DFT results

| Formula | Symmetry | Theory | Heat of formation [eV atom⁻¹] |
|---|---|---|---|
| ordered Sn3Te0.5Se1.5S2 | No. 1 | PET-OMat-S (machine-learned potential) | -0.4 |
| Hf2V3Mn | No. 166 | RPA@r2SCAN | -0.1 |
| HfSe2 | No. 29 | MACE-MPA-0 (machine-learned potential) | -1.1 |
| HoSc2Mn9 | No. 166 | DFT (r2SCAN) | -0.1 |